Calculated properties

Calculations on TlMnSbSe3 (space group P21/m) with r2SCAN+rVV10 yield a zz component of the Sb electric-field-gradient tensor in its principal axis system of -8.74 ×10²¹ V/m², a quadrupole asymmetry parameter for antimony of 0.02, a Sb NQCC (absolute value) of 115 MHz and a maximum antimony nuclear quadrupole resonance (NQR) frequency of 34.4 MHz. Calculations on Dy2MgSi2 (space group P4/mbm) with r2SCAN yield an interband imaginary permittivity ε″ at 3 eV of 14 and an interband imaginary permittivity ε″ at 5 eV of 9.2. With rVV10, we obtain for V3Se2 (space group I4/mmm) a formation energy of -0.46 eV per atom. With LDA, we obtain for MoOBr2I2 (space group C2/m) ((001) plane strained biaxially by +1.5%) (remark: without LO-TO splitting) a maximum zone-center phonon frequency (no LO-TO splitting) of 475 1/cm.